Calculated properties

crystal & space group & system & functional & remark & result \\
\hline
ScHf4N4 & I4/m & - & r²SCAN & - & quadrupole coupling size (Hf) 361 MHz; highest NQR line (Hf) 76.7 MHz; field gradient Vzz (N) 0.41 ×10²¹ V/m²; field gradient's asymmetry (N) 0.85; quadrupole coupling size (N) 0.204 MHz; highest NQR line (N) 0.196 MHz \\
As2 Cr1 Hf1 & P-3m1 & - & r²SCAN & - & nearest neighbours (Cr–As) 2.57 Å; nearest neighbours (Hf–As) 2.72 Å \\
silver vanadium phosphorus oxide & C2/m & - & HSE06 & - & calculated band gap 3.27 eV \\
bixbyite yttrium oxide & - & B incorporated on the O sublattice & r2SCAN with HSE06 band edges & further charges may be stable & zero phonon line (hole capture at charge +2) 3.46 eV; mean phonon energy (hole capture at charge +2) 52 meV; emission peak if radiative (hole capture at charge +2) 2.46 eV \\
Mo1 Nb1 O4 & P2/c & - & r2SCAN+U & - & bulk modulus 207 GPa \\
CrGeAl2 & I4/mmm & - & r²SCAN & - & density of states within about 0.4 eV of the Fermi level 0.389 states/eV per atom; largest spin moment on one atom 2.854 μB \\
Ga1 Pt6 Sb1 & P4/mmm & - & r²SCAN & - & shear modulus 55.4 GPa; Young's modulus 153 GPa; Poisson ratio 0.39; density 17.9 g/cm³; hydrostatic bulk modulus 224 GPa; universal anisotropy index 0.19 \\
Mg1 O5 Zr2 & Cmcm & conduction-band electrons & r2SCAN with spin–orbit coupling & - & highest power factor over relaxation time (300 K) 7.5 ×10¹⁰ W/(m K² s); highest power factor over relaxation time (600 K) 18 ×10¹⁰ W/(m K² s); highest power factor over relaxation time (900 K) 25 ×10¹⁰ W/(m K² s) \\